Computed values

r2SCAN meta-GGA predicts that RaAg2Tl (space group Pmma) has a formation energy per atom of -0.2 eV atom⁻¹.
r2SCAN+U predicts that VSO₄ (space group No. 63) has a max. atomic moment of 2.27 μ_B, a magnetization of 0.00 T and an E(lowest non-FM order) − E(FM) of -31 meV per magnetic atom.
DFT (PBEsol) gives rock-salt scandium antimonide (space group No. 225) (at p = 3 GPa) an elastic stiffness constant C44 of 22.24 GPa, a Poisson's ratio (Hill) of 0.295, a longitudinal wave velocity of the polycrystalline aggregate of 4.827 km/s, a polycrystalline shear wave velocity of 2.603 km/s and a Θ_D (elastic) of 301.7 K.
r2SCAN+rVV10 predicts that Pb₂HgS₂I₂ (space group No. 12) has a calculated VBM–CBM gap of 2.4 eV.
HSE06 hybrid DFT gives MgSbAsO6 (space group P312) a calculated VBM–CBM gap of 4.8 eV.
PBEsol+DMFT at 600 K with a fixed double counting predicts that Li2MnAgP2 (space group I-42d) (double counting: fixed, kelvin: 600) has a magnetic-ion contribution to the states at the poorer edge of the DMFT gap (0 if there is no gap or a wide band sets it) of 0.0 %.
DFT (PBEsol) predicts that InGa2AlAs4 (space group I-42m) has a formation energy per atom of -0.3 eV atom⁻¹.
r2SCAN meta-GGA predicts that SrAu₂ThO₄ (space group No. 12) has a clamped-ion permittivity ε_∞ computed with the r2SCAN functional of 4.45.